Na5Cl4Br in R-3m, #166 was studied in PET-OMat-S (machine-learned potential), where its conventional cell volume (hexagonal axes) equals 719.1 Å³ and its number of atoms in the cell equals 30.

ScZn8In7P8S8 in R3m, #160 was studied in B3LYP, where its conventional cell volume (hexagonal axes, 96 atoms) equals 2312 Å³.

SnSSe in Pc, #7 was studied in MACE-MPA-0 (machine-learned potential), where its conventional cell volume (12 atoms) equals 371.9 Å³.

La3RhIn3Sn2 in P-62m was studied in PET-MAD-S 1.6 (machine-learned potential), where its conventional cell volume (Z = 1) equals 242.8 Å³ and its volume per atom equals 26.98 Å³.

TiFe14Al in Cmmm was studied in r2SCAN meta-GGA, where its conventional cell volume equals 384.3 Å³ and its number of formula units Z equals 2.

CuGaSTe in Amm2 was studied in PET-MAD-S 1.6 (machine-learned potential), where its conventional cell volume (Z = 8) equals 734.6 Å³ and its volume per atom equals 22.96 Å³.

cubic AlSb was studied in r2SCANh, where its conventional cell volume (8 atoms) equals 234.3 Å³ and its volume per atom equals 29.29 Å³.

Within r2SCAN meta-GGA, SrGaH5 in Pnma is found to have a conventional cell volume of 352.5 Å³ and a number of atoms in the cell of 28.